La2ZrIrAs2O2 (space group P-4m2) / r2SCAN meta-GGA / C11: 176 GPa / C12: 84.1 GPa / C13: 64.1 GPa / C33: 112 GPa / C44: 38.9 GPa / C66: 56.2 GPa
Zn<sub>2</sub>STe (space group P3m1), uniaxial strain ε = +3% along [11-20] / HSE06 hybrid DFT (remark: without LO-TO splitting) / highest optical phonon frequency at Γ: 324 cm-1